DFT results

## Cu4Y [I4/mmm, no. 139]
r²SCAN results
real relative permittivity (n² − k²) at 633 nm: -9.3
imaginary part of the dielectric function at 633 nm: 8.3

## SrF4 [C2/m], electrons
r2SCAN+SOC results
remark: The electrons are so heavy that they may hop rather than move in bands, which the calculation assumes
thermopower S with 1e+18 carriers/cm³ at 600 K: -893 μV K⁻¹
thermopower S with 1e+19 carriers/cm³ at 600 K: -695 μV K⁻¹
thermopower S with 1e+20 carriers/cm³ at 600 K: -496 μV K⁻¹
thermopower S with 1e+21 carriers/cm³ at 600 K: -296 μV K⁻¹

## ordered SnS1.5Te0.5 [P-3m1, no. 164], +1% biaxial strain in the (0001) plane
HSE06+D3(BJ) results
computed bandgap energy: 1.11 eV

## Nb2Rh5Si [Pbam, no. 55]
r²SCAN results
formation energy: -0.66 eV per atom

## HfSiNbOx glass (Hf:Si:Nb = 52:39:9)
r2SCAN with HSE06's shift results
remark: a learned potential made the glass
computed optical band gap (Tauc): 4.683 eV
refractive index at 633 nm: 1.839

## Pt3Te2 [R32, no. 155]
HISS results
DOS near EF (about ±0.2 eV): 0.244 states/eV per atom

## BaSSeSn [Pmm2, no. 25]
GGA-PBEsol results
formation energy: -1.24 eV per atom

## BeSiY [P63/mmc, no. 194], gap: HSE06, wavelength: 365, period: 100, width: 30, height: 150
PBEsol, with independent particles results
n_film(365 nm): 2.79
k_film(365 nm): 1.76

## Pd2GeSi [P21/m]
r²SCAN results
mean imaginary part of the interband dielectric function from 800 to 2500 nm: 24

## BaMn3O12P3 [Imma, no. 74]
r2SCAN+U results
electron occupation of the 5p subshell per barium atom: 5.9
Ba 5p-band center vs. VBM (occupied states): -11.33 eV
electron occupation of the 3d subshell per manganese atom: 5.1
Mn 3d-band center vs. VBM (occupied states): -2.90 eV
electron occupation of the 3p subshell per phosphorus atom: 1.1
P 3p-band center vs. VBM (occupied states): -6.24 eV

## CuGaLaO5Sr [Cm, no. 8]
r2SCAN shifted to the HSE06 gap results
RI at 589 nm (along b): 1.91
RI at 589 nm (along c): 2.15
n(589 nm) for E ⊥ bc: 2.19

## Au2SbSe [R-3m]
r²SCAN results
Au–Se nearest-neighbor distance: 2.77 Å
Au–Sb nearest-neighbor distance: 2.81 Å

## F4Zr [P21/c, no. 14], at 600 K
r²SCAN results
median mean free path of heat-carrying phonons: 7.9 nm
median group velocity vg of the heat carriers: 3.4 km s⁻¹
median relaxation time of heat-carrying phonons: 2.2 ps

## CaFeN [P42/mmc, no. 131], double counting: following, bands: pbesol, kelvin: 600
PBEsol+DMFT at 600 K results
share of the density of states projected onto magnetic ions at the poorer gap edge in dynamical mean-field theory (0 if there is no gap or a wide band sets it): 0.00 %

## SrMnWO6 [P312]
PBEsol+DMFT results
maximum long-time d-shell magnetic moment in the paramagnetic phase: 2.961 Bohr magnetons
largest instantaneous d-shell moment m_inst: 3.162 Bohr magnetons

## NiNpRu [Imma, no. 74]
Meep, on r2SCAN results
248 nm extinction ratio as a wire-grid polarizer: 28.5 dB
wire-grid transmission for the passed polarisation at 248 nm: 54 %